First-principles data

According to HSEsol, Al5Si18C20PN4 (space group Pm) has a unit cell volume (48 atoms) of 490.6 Å³.

According to PET-OMat-S (machine-learned potential), ZnMgCd2Te4 (space group Aem2) has a unit-cell volume of 1091 Å³ and a number of formula units Z of 4.